Calculated properties

When LiVCl2F4 (I4/mmm, tetragonal) is calculated with r2SCAN+rVV10, the ab-plane effective electron mass is 8.8 m_0 and the electron effective mass along [001] is 1.5 m_0. When Rb2NaAl6F21 (C2, monoclinic) is calculated with r2SCAN, the effective mass of electrons at an angle of 2° to the crystallographic a axis is 0.55 m_0, the effective mass of electrons along the crystallographic b axis is 0.56 m_0 and the effective electron mass at 2° to the ab-plane normal is 0.58 m_0. We ran r2SCAN+U on AcUZrO6 (P-31c, trigonal) and found that its ab-plane effective electron mass is 5.2 m_0 and its electron effective mass along [001] is 30 m_0. When Na2UO4 (Cmmm, orthorhombic) is calculated with r2SCAN, the electron effective mass along [001] is 5.5 m_0. We ran r2SCAN on MgCdS2 (Pna21, orthorhombic) and found that its electron effective mass along [001] is 0.25 m_0, its effective mass of electrons along the crystallographic b axis is 0.26 m_0 and its electron m* (∥ a) is 0.27 m_0. We ran r2SCAN+rVV10 on InCrS3 (Cmc21, orthorhombic) and found that its electron m* (∥ a) is 5.7 m_0, its effective mass of electrons along the crystallographic b axis is 16 m_0 and its electron effective mass along [001] is 20 m_0. We ran r2SCAN on LaCoN3 (P-1, triclinic) and found that its me* (12° from [111]) is 0.51 m_0, its me* (15° from [11−1]) is 2.1 m_0 and its me* (22° from [1−10]) is 4.7 m_0. We ran r2SCAN on Ca2GaNbO6 (C2/m, monoclinic) and found that its effective mass of electrons along the crystallographic b axis is 1.1 m_0, its me* (10° from [10−1]) is 1.4 m_0 and its me* (25° from [101]) is 1.9 m_0. We ran r2SCAN on Ba3Y2O6 (I4/mmm, tetragonal) and found that its ab-plane effective electron mass is 0.88 m_0. We ran r2SCAN on CuPO4 (I-4, tetragonal) and found that its ab-plane effective electron mass is 6.0 m_0 and its electron effective mass along [001] is 5.3 m_0. When C8H20Br4N2Pb (P21/c, monoclinic) is calculated with r2SCAN+rVV10, the effective mass of electrons along the crystallographic b axis is 0.33 m_0 and the electron effective mass along [001] is 0.35 m_0. When Sr5CaBr12 (C2/m, monoclinic) is calculated with r2SCAN+rVV10, the electron m* (∥ a) is 0.35 m_0, the effective mass of electrons along the crystallographic b axis is 0.35 m_0 and the effective mass of electrons along the ab-plane normal is 0.40 m_0. When K2Cd2OSe2 (C2/m, monoclinic) is calculated with r2SCAN+rVV10, the electron m* at 11° relative to the c axis is 0.27 m_0 and the effective electron mass m*e (⊥ to that direction) is 0.22 m_0. We ran r2SCAN+rVV10 on Li2Pb3Br8 (C2/m) and found that its effective mass of electrons along the crystallographic b axis is 0.38 m_0, its electron m* at 2° relative to the c axis is 0.49 m_0 and its electron eff. mass (2° off the (100) normal) is 3.0 m_0. We ran r2SCAN on KEuCuH4 (P21/m) and found that its effective mass of electrons along the crystallographic b axis is 0.60 m_0, its electron eff. mass (3° off the (100) normal) is 0.72 m_0 and its electron m* at 3° relative to the c axis is 0.93 m_0. When CaBiCuSe3 (P21/m, monoclinic) is calculated with r2SCAN+rVV10, the effective mass of electrons along the crystallographic b axis is 0.17 m_0, the electron m* (∥ a) is 0.52 m_0 and the effective mass of electrons along the ab-plane normal is 7.5 m_0.